DFT-LDA predicts that KInP₂S₆ (space group Imm2, No. 44) has a mean atomic volume of 22.1 Å3/atom.
r²SCAN gives La₂NiRh₃Sn₄ (space group P4̄m2, No. 115) a lightness (L*) of 75, a redness (a*) of -4, a b* coordinate in CIELAB colour space of 8 and a metric chroma C*ab of 9.
r²SCAN gives ScHfPd₆ (space group P4/mmm, No. 123) a mean atomic volume of 15.7 Å3/atom.
r2SCAN with spin–orbit coupling gives Sr2Cu2ZrSe5 (space group C2/m) a valence-band spin splitting of 0.00 meV, an α (VB spin splitting) of 0.00 eV Å, a conduction-electron spin splitting of 0.00 meV and a spin-splitting coefficient αCB of 0.00 eV Å.
r²SCAN gives V₂CrFe (space group P4/mmm, No. 123) a magnetic ordering (Curie) temperature of 1820 K, a mean-field transition temperature TMF of 2530 K, a Weiss temperature θW of -5830 K and a bandwidth of the spin-wave dispersion of 869 meV.
PBEsol+SOC gives Ag₃Cl₂At (space group Imm2, No. 44) a calculated direct gap Eg,dir of 0.408 eV.
HSE predicts that NaLa(SeO₃)₂ (space group P2₁/c, No. 14) has a calculated band-gap energy of 5.05 eV.
r2SCAN+U predicts that NiTi3Sb2(PO4)6 (space group R3) has an average atomic basin volume of nickel from Bader analysis of 8.9 Å3, an average atomic basin volume of titanium from Bader analysis of 7.8 Å3, an average atomic basin volume of antimony from Bader analysis of 22.2 Å3, an average atomic basin volume of phosphorus from Bader analysis of 2.8 Å3 and an average atomic basin volume of oxygen from Bader analysis of 15.8 Å3.
GGA-PBEsol predicts that FePt₂Ga (space group I4/mmm, No. 139) (under uniaxial strain of +2% in the [001] direction) has a uniaxial normal stress (compression negative) of 3.509 GPa.
r²SCAN gives Li₂PbMg₃O₆ (space group C2/m, No. 12) a Pb 6s PDOS per atom integrated over occupied states of 0.9, a centre of gravity of the occupied Pb 6s states with respect to the top of the valence band of -6.81 eV, a Pb 6p PDOS per atom integrated over occupied states of 1.0, a centre of gravity of the occupied Pb 6p states with respect to the top of the valence band of -3.34 eV, an O 2p PDOS per atom integrated over occupied states of 5.3 and a centre of gravity of the occupied O 2p states with respect to the top of the valence band of -1.63 eV.
r2SCAN+rVV10 gives MgAl₂C₂(0001) with an Al(111) overlayer (remark: this method failed a lab check: work of separation) an interfacial work of separation of 1.16 J/m2.
r²SCAN predicts that VPd₂ (space group Immm, No. 71) has a ΔHf of -0.31 eV atom⁻¹.
r²SCAN predicts that Sr2Pd5In3 (space group Ibam) has a Fermi-level density of states of 0.44 per eV per atom.
r2SCAN+rVV10 predicts that IrP₃(110) with a TaSi₂(101̄0) overlayer (remark: this method failed a lab check: work of separation) has an interfacial work of separation of 3.48 J/m2.
r²SCAN predicts that the (102̄) facet of Mg₅Si₂O₈F₂ (space group P2₁/c, No. 14) (F-terminated, with Mg beneath, from the bulk band edges) has a conduction band minimum below the vacuum level of 0.72 eV.
r2SCAN with spin–orbit coupling gives electrons in CuAlGeSe4 (space group I-4) a (S²σ/τ)_max at T = 300 K of 9.6 ×10¹⁰ W/(m K² s), a (S²σ/τ)_max at T = 600 K of 26 ×10¹⁰ W/(m K² s) and a (S²σ/τ)_max at T = 900 K of 40 ×10¹⁰ W/(m K² s).
r2SCAN+rVV10 predicts that P-43m Cu3TaSe4(110) on F-43m ScPtSb(110) has an interfacial work of separation of 1.06 J/m2 and a shortest film–substrate distance of 2.46 angstrom.
SevenNet-l3i5 (machine-learned potential) gives BaPdSnSi₂ (space group I4mm, No. 107) a Voigt–Reuss–Hill shear modulus of 19.22 GPa, a Young's modulus (Voigt–Reuss–Hill average) of 52.29 GPa, an elastic stiffness coefficient c11 of 95.98 GPa, an elastic stiffness coefficient c12 of 47.45 GPa, an elastic stiffness coefficient c13 of 50.73 GPa and an elastic stiffness coefficient c33 of 75.85 GPa.
BEEF-vdW predicts that a neutral bismuth antisite on the tellurium site (Bi(Te)) in La₄BiAs₂Te (space group P2/m, No. 10) (32 atoms per supercell) has a density of states within about 0.4 eV of the Fermi energy of 0.353 states/eV per atom.
r²SCAN predicts that a neutral yttrium antisite on the tantalum site (Y(Ta)) in Y₂Ta₂C₃ (space group P1̄, No. 2) (35 atoms per supercell) has a density of states within about 0.4 eV of the Fermi energy of 0.378 states/eV per atom.
r²SCAN predicts that the (101̄2) facet of Zr₅Si₃B (space group P6₃/mcm, No. 193) has a WF of 3.81 eV.
r²SCAN predicts that YScZn₂ (space group Fm3̄m, No. 225) has a bare conduction-electron plasma energy Ep of 4.20 eV, a lowest bulk plasmon energy of 4.89 eV, an extent of the optically clear region above the plasmon energy of 0.00 eV, a localized surface plasmon resonance quality factor −ε1/ε2 at 633 nm of 0.09, a solar absorptance αs (opaque) of 48 % and a luminous transmittance of a 10 nm thick film of 33 %.
r²SCAN gives the (110) facet of Sr₆Pt(CN₂)₂N₃ (space group P2₁2₁2, No. 18) (terminated by 2 Sr, with N, C, Sr, N, 2 N, N, Sr, C, N, 2 Sr, Sr, N, Sr, N and 2 N beneath and, on the other side, Sr-terminated, with N, Sr, N and N beneath) an averaged surface energy E_surf of 0.76 J/m2 and a tensile surface stress averaged over both faces and all in-plane directions of 0.3 N/m.
r²SCAN predicts that the (101̄2) facet of Cu₃PO₄ (space group P3̄m1, No. 164) (terminated by 2 O (out of Cu₂O₂), with Cu, P, half a plane of O, 2 Cu (out of Cu₂O₂) and O beneath, from the bulk band edges) has a valence band maximum below the vacuum level of 5.38 eV.
GGA-PBEsol gives paramelaconite (Cu₄O₃) (under uniaxial strain of -0.75% in the [100] direction) (remark: doubtful) an E_strained − E_unstrained of 0.204 meV/atom and a uniaxial normal stress (compression negative) of -0.732 GPa.
r²SCAN gives YTa₂NbO₆ (space group Cmcm, No. 63) a modulus of elasticity in shear of 115 GPa and a modulus of elasticity of 284 GPa.
r2SCAN+rVV10 gives Sc₂Te₃ (space group R3̄, No. 148) a bulk modulus K of 42 GPa.
r²SCAN gives CrNi9Sb2 (space group P4/mmm) a μ_Cr of 2.60 μB.
r2SCAN+rVV10 predicts that 1L-ScOBr/1L-InSe has an Eb of 9.82 meV/Å², an interface spacing of 3.48 angstrom and an interfacial dipole step ΔV of -0.0428 eV.
r²SCAN predicts that BaNi₄Ga₂ (space group P4₂/mnm, No. 136) has a magnitude of CQ(Ni) of 1.76 MHz, a maximum nickel nuclear quadrupole resonance (NQR) frequency of 0.983 MHz, a Vzz(Ga) of 11.1 ×10²¹ V/m², an asymmetry parameter of the electric field gradient at Ga of 0.12, a magnitude of CQ(Ga) of 45.8 MHz and a maximum gallium nuclear quadrupole resonance (NQR) frequency of 23.0 MHz.
r2SCAN+U predicts that La₂NiSnO₆ (space group P2₁/c, No. 14) (calculated at 300 K) has a κL along a in a single 100 nm grain of 3.1 W m⁻¹ K⁻¹, a b-axis κph within one 100 nm crystallite of 2.6 W m⁻¹ K⁻¹ and a phonon thermal conductivity in the c direction inside one 100 nm grain of 3.0 W m⁻¹ K⁻¹.
HISS gives niobium incorporated on the hafnium sublattice (Nb(Hf)) in HfZr₃WC₅ (space group R3m, No. 160) (site fraction 1/4) (remark: doubtful: the cells may differ in a second way, such as a distortion that only some of them made, so their differences needn't come from the stated change) a density of states within about 0.4 eV of the Fermi energy of 0.126 states/eV per atom.